{"compound": "MnPd4Cu2Te", "space_group": "R-3m", "method": "r²SCAN", "calculated band gap Eg [eV]": 0.00}
{"compound": "C11H10N2O5", "space_group": "P-1", "method": "r²SCAN+rVV10", "E above hull [meV atom⁻¹]": 362, "cohesion energy [eV/atom]": 4.96, "volumetric mass density [g/cm³]": 1.60}
{"compound": "CaIrAl4Si2", "space_group": "P4/mmm", "method": "r²SCAN", "remark": "metallic, and in good metals electrons carry most of the heat", "electronic part of the thermal conductivity at 300 K derived from the electrical resistivity via the W–F law [W/(m·K)]": 25, "B/G ratio": 1.73, "vl [km/s]": 6.27, "shear wave velocity [km/s]": 3.58, "average sound speed v_avg [km/s]": 3.98, "θD [K]": 453, "lower limit of lattice thermal conductivity [W/(m·K)]": 1.1}
{"compound": "TaAs2", "space_group": "C2/m", "method": "PBEsol", "cell volume per atom [Å3/atom]": 17.7}